DFT results

compound	space group	system	functional	result
PbVO3	P4mm	at 300 K	r²SCAN+U	phonon frequency below which 50% of the heat is carried 49 cm⁻¹; phonon frequency below which 90% of the heat is carried 228 cm⁻¹
Ag1 Hf1 Zn2	Cmcm	-	r2SCAN meta-GGA	absorption cross section per unit volume of a small sphere in water from 400 to 700 nm 17 μm²/μm³; absorption cross section per unit volume of a small sphere in water from 700 to 1350 nm 5.2 μm²/μm³
Hf1 Nb1 O1 Sc2	P4/mmm	-	r2SCAN meta-GGA	principal component of the electric field gradient at the oxygen site 2.13 ×10²¹ V/m²; (Vxx − Vyy)/Vzz at the O site 0.00; magnitude of CQ(O) 1.32 MHz; highest-frequency O NQR line 0.396 MHz
In0.4375Al0.5625P/AlAs on GaAs(001)	-	-	HSE06 + spin-orbit coupling	VBO (In0.4375Al0.5625P relative to AlAs) -0.263 eV; computed band gap Eg of In0.4375Al0.5625P 2.18 eV; computed band gap Eg of AlAs 1.97 eV
B1 Ba1 Li1 S3	P2_1/c	-	r2SCAN meta-GGA	shear modulus G 18.7 GPa; Young's modulus 48.1 GPa; Poisson's ratio ν 0.29; density 3.21 g/cc; modulus of hydrostatic compression 36.9 GPa; universal anisotropy 0.58
Nb2 Pd3 Pt4	C2/m	-	r2SCAN meta-GGA	reflectance at a wavelength of 450 nm 59 %; reflectance at a wavelength of 550 nm 57 %; reflectance at a wavelength of 633 nm 58 %; reflectance at a wavelength of 650 nm 58 %
Ag6 Ga3 Zn2	R-3m	-	r2SCAN meta-GGA	Drude plasma frequency 7.63 eV; rms Fermi velocity ⟨v_F²⟩^(1/2) 11.4 ×10⁵ m/s; product of electrical resistivity ρ and carrier mean free path λ 10.1 ×10⁻¹⁶ Ω m²; ħω_p,min 7.25 eV; maximum plasma energy ħω_p 7.82 eV; ρλ along the most favorable axis 9.35 ×10⁻¹⁶ Ω m²
Cl6 Pt1 Rb2	Fm-3m	substitutional F on the Cl site, in the growth that favours it most	r²SCAN+rVV10 with HSE06 band edges	formation energy E_f of the defect with charge 0 for a Fermi level at the top of the valence band 0.20 eV
I4/mmm Ba2ZrO4(001) on Fm-3m MgO(100)	-	-	r²SCAN+rVV10 with HSE06 band edges	VBO (Ba2ZrO4 relative to MgO) -0.113 eV; CBO (Ba2ZrO4 relative to MgO) -2.20 eV
Cs2NbI6	Fm-3m	+1.2% biaxial strain in the (110) plane	PET-OMAD-S (machine-learned potential)	strain-induced change in total energy 0.779 meV/atom; mean in-plane stress (negative in compression) 0.254 GPa
Al9 Pt3 Y2	C2/c	-	r2SCAN meta-GGA	logarithmic volume derivative of the magnetic moment 0.82; modulus of hydrostatic compression 126 GPa
In4GaAsSb4	Imm2	-	DFT (PBEsol)	enthalpy of formation -0.08 eV per atom
Ga4 Ni1 Pd1 Sr2	Amm2	-	r2SCAN meta-GGA	mean Bader basin volume V_Bader of Sr 19.9 Å³; mean Bader basin volume V_Bader of Ni 17.1 Å³; mean Bader basin volume V_Bader of Pd 22.9 Å³; mean Bader basin volume V_Bader of Ga 22.0 Å³
Al2 Fe15 Zr2	R-3m	-	r2SCAN meta-GGA	magnetic moment at the Zr site -0.65 μ_B; magnetic moment at the Al site -0.11 μ_B
Ag1 In1 Zr1	P-6m2	-	r2SCAN meta-GGA	computed bandgap energy 0.00 eV
R-3 MnTiO3(0001) on R-3 MgTiO3(0001)	-	-	r²SCAN+rVV10 with HSE06 band edges	VBO (MnTiO3 relative to MgTiO3) 1.78 eV; CBO (MnTiO3 relative to MgTiO3) -0.129 eV